First-principles data

We ran GGA-PBE on wolframite nickel tungsten oxide and found that its unit cell volume is 130.9 Å³ and its number of formula units Z is 2. When alpha-ditantalum carbide (P-3m1) is calculated with PET-OMATPES (a learned potential that was trained on r2SCAN), at its own relaxed structure and not DFT's, the unit cell volume (3 atoms) is 41.52 Å³. When ordered Ga0.5Al0.5P (Cm) is calculated with GFN1-xTB (tight binding), the unit cell volume is 350.7 Å³ and the number of atoms in the cell is 16. We ran GGA-PBEsol on ZnAu2AsS4 (I-42m) and found that its unit cell volume (16 atoms) is 342.7 Å³. When SnCdS2 (Amm2) is calculated with DFT-LDA, the unit cell volume is 170.5 Å³, the number of atoms in the cell is 8 and the volume per atom is 21.31 Å³. We ran HSE on Sr2FeCuO6 (R-3) (remark: doubtful) and found that its unit cell volume (hexagonal axes) is 331.6 Å³, its number of atoms in the cell is 30 and its volume per atom is 11.05 Å³. When Sc2TiIn (P4/mmm) is calculated with LAK, the unit cell volume is 90.62 Å³ and the number of formula units Z is 1. When OsIrGe (P4/nmm) is calculated with SevenNet-l3i5 (machine-learned potential), the unit cell volume (6 atoms) is 92.28 Å³. We ran r²SCAN on ZnAu2Nb5 (P4/mmm) and found that its unit cell volume is 140.2 Å³, its number of atoms in the cell is 8 and its volume per atom is 17.52 Å³. We ran r²SCAN on SnNb (P63/mmc) and found that its unit cell volume (Z = 2) is 92.40 Å³. When HfTiZnGa (I-4m2) is calculated with r²SCAN, the unit cell volume (8 atoms) is 132.8 Å³ and the volume per atom is 16.60 Å³. We ran optB88-vdW on SnCaTe2 (C2/m) and found that its unit cell volume (Z = 2) is 261.2 Å³.